r²SCAN predicts that intermetallic Y3Cu9Al2 (Immm, orthorhombic) has a net spin moment of 0.0 μB per atom.
HSE06 + SOC predicts that electrons in beta-BaMo2TeO9 (remark: The electrons are so heavy that they may hop rather than move in bands, which the calculation assumes) has a thermoelectric power at 300 K and a carrier density of 1e+18 cm⁻³ of -778 μV K⁻¹, a thermoelectric power at 300 K and a carrier density of 1e+19 cm⁻³ of -580 μV K⁻¹, a thermoelectric power at 300 K and a carrier density of 1e+20 cm⁻³ of -383 μV K⁻¹ and a thermoelectric power at 300 K and a carrier density of 1e+21 cm⁻³ of -190 μV K⁻¹.
r²SCAN+rVV10 shifted to the HSE06 gap predicts that Ba8Sb5Cl (I-4) has a static refractive index n(0) of 2.93, a high-frequency relative permittivity of 8.60, a n at 589 nm of 4.43, a long-wavelength birefringence of 0.092, a birefringence (λ = 589 nm) of 0.208 and a direct-transition absorption onset at α = 1 × 10⁴ cm⁻¹ of 1.51 eV.
r²SCAN predicts that Sr4IrO6 (strontium iridium oxide) (R-3c, rhombohedral) has an average on-site force constant of Sr of 123 N/m, an average on-site force constant of Ir of 566 N/m and an average on-site force constant of O of 140 N/m.
r²SCANh predicts that CsLu(O2)2 (I41/a, tetragonal) has a mean atomic volume of 18 Å³ per atom.
r²SCAN predicts that Sc3Zr3MnTe2 (P-62m) has an electric field gradient Vzz at Te of -5.19 ×10²¹ V/m² and a quadrupole asymmetry parameter for tellurium of 0.06.
r²SCAN predicts that intermetallic Nb2V3Mn (R-3m, rhombohedral) has a ρλ along the worst axis of 19.1 ×10⁻¹⁶ Ω m².
r²SCAN+rVV10 gives GaS2 (gallium sulfide) (P-1, triclinic) (at 300 K) a median speed of heat-carrying phonons along the highest-κ direction of 2.1 km/s and a median phonon scattering time for heat-carrying modes in the direction of best heat conduction of 10 ps.
r²SCAN predicts that Ti2Fe3Sb2 (titanium iron antimonide) (R3m, rhombohedral) (at 600 K) has a lattice thermal conductivity (κl) along [100] of 5.2 W/(m·K), a κL along b of 5.2 W/(m·K) and a c-axis lattice thermal conductivity of 4.7 W/(m·K).
SOGGA predicts that Zr2AgGa (P4/mmm) has a Debye temperature (elastic) of 304.8 K.
PET-OMat-S (machine-learned potential) gives intermetallic FePtPdNi5 (P4/mmm, tetragonal) a bulk modulus of 191 GPa.
r²SCAN predicts that intermetallic Ag5Pd5Sn2 (Pmmm, orthorhombic) (Pmmm order with 67% unlike pairs) has a length of lattice vector a of 4.076 angstrom, a b-axis lattice constant of 4.153 angstrom, a c-axis lattice parameter of 11.92 angstrom, a ρ of 10.77 g cm⁻³ and an average nearest-neighbor distance ⟨dNN⟩ of 2.805 angstrom.
DD-r²SCANH with spin-orbit coupling gives K2NaSbSeS3 (P21) a theoretical bandgap energy of 3.7 eV.
r²SCAN predicts that intermetallic Ca3Mg3Ga8 (Immm, orthorhombic) has a reflectivity for light of wavelength 450 nm of 65 %, a reflectivity for light of wavelength 550 nm of 61 %, a reflectivity for light of wavelength 633 nm of 58 % and a reflectivity for light of wavelength 650 nm of 58 %.
r²SCAN predicts that Y4CuO7 (C2/m) has an elastic stiffness constant C44 of 32.4 GPa, an elastic stiffness constant C55 of 67.5 GPa, an elastic stiffness constant C66 of 129 GPa, an elastic stiffness constant C15 of -13.4 GPa, an elastic stiffness constant C25 of -24.5 GPa and an elastic stiffness constant C35 of 37.2 GPa.
r²SCAN predicts that LaAgAs2 (lanthanum silver arsenide) (Pbcm, orthorhombic) has a modulus of rigidity of 41.5 GPa, an elastic modulus of 105 GPa, a negative ratio of transverse to axial strain of 0.26, a ρ of 7.15 g cm⁻³, a K of 72.3 GPa and a universal anisotropy index A^U of 0.11.
TASK gives C8H6I4 (P-1) (at 3 GPa) a direction-averaged hole mass mh (harmonic mean) of 0.858 m0.
r²SCAN+rVV10 gives Ag2AuSbTe4 (P2/m, monoclinic) a reflectance trough wavelength of 650 nm and a reflectance at the dip minimum of 57 %.
r²SCAN+rVV10 gives the Ta2C(0001)/B6P(01-12) interface a minimum distance across the interface d_min of 2.34 angstrom and an interfacial dipole shift of 0.56 eV.
r²SCAN+rVV10 predicts that VS2Br2 (P-1, triclinic) has an electron band mass of 8.20 m0.
r²SCAN gives cubic nickel diselenide a √⟨u²⟩ per Cartesian component for Ni at 298 K of 0.084 angstrom and a √⟨u²⟩ per Cartesian component for Se at 298 K of 0.076 angstrom.
r²SCAN+rVV10 gives CsDyCdTe3 (cesium dysprosium cadmium telluride) (Cmcm, orthorhombic) (remark: 4f levels left out) an energy above hull (E_hull) of 0.0 meV/atom, a ρ of 5.95 g cm⁻³ and a heat of formation with spin-orbit effects included of -1.290 eV atom⁻¹. In experiments on CsDyCdTe3 (Cmcm), the density is 5.956 g/cm³ (orthorhombic, calculated from X-ray cell).
r²SCAN+U gives NiFeInO4 (Pc) a modulus of rigidity of 56 GPa and an elastic modulus of 151 GPa.
HSE gives magnesium oxide (R-3m, rhombohedral) a theoretical bandgap energy of 5.8 eV. As measured, MgO (Fm-3m) has a band gap of 7.7 eV (approximate).
HSE gives intermetallic TiPtCu (P4/nmm, tetragonal) a wavenumber of the lowest-lying optical phonon at the Brillouin zone centre (negative if imaginary) of 95.34 cm-1.
r²SCAN gives calcium on the zirconium site in Zr4Co7Ge6 (zirconium cobalt germanide) (Im-3m, cubic) (1 in 8) a substitutional energy of 1.2 eV.
r²SCAN gives BaPdGe2 (barium palladium germanide) (R-3m, rhombohedral) a small-sphere absorption in water over the 400–700 nm range of 17 μm²/μm³ and a small-sphere absorption in water over the 700–1350 nm range of 7.2 μm²/μm³.
r²SCAN+rVV10 predicts that KNpI6 (potassium neptunium iodide) (C2/m, monoclinic) has an interlayer distance in the bulk crystal of 6.08 angstrom and a closest interlayer contact distance of 4.03 angstrom.
r²SCAN gives NiTlSe (nickel thallium selenide) (C2/m, monoclinic) (on the lattice of PtTlSe) a density of states within about 0.2 eV of the Fermi energy of 0.308 states/eV per atom.
r²SCAN gives the (001) facet of NbFeGe (niobium iron germanide) (Pnma, orthorhombic) (10.5 Å film) an electron work function of 4.1 eV.
HSE predicts that the (001) facet of Sr2VN3 (strontium vanadium nitride) (C2/c, monoclinic) (18.3 Å film) has a valence band maximum below the vacuum level of 4.4 eV.
GGA-PBEsol gives intermetallic V6PdGa (Pm-3, cubic) a density of states within about 0.2 eV of the Fermi energy of 1.696 states/eV per atom, a spin polarization around the Fermi energy of 5.37 % and a max. atomic spin moment ms of 0.075 μ_B.